Within DFT (r2SCAN), Ca₂PdPt₃ (R3̄m) is found to have a conventional cell volume (hexagonal axes) of 336.1 Å³ and a number of atoms in the cell of 18. Within PET-OMat-S (machine-learned potential), Ta₃SiGe₄ (P4̄3m) is found to have a conventional cell volume (Z = 1) of 196.6 Å³. Zr₂Ti₃N₅ (R3̄m) was studied in AM05, where its conventional cell volume (hexagonal axes, 30 atoms) equals 310.4 Å³ and its volume per atom equals 10.35 Å³. BaNi2GaSi (I4mm) was studied in DFT (LDA), where its conventional cell volume equals 181.7 Å³ and its number of atoms in the cell equals 10.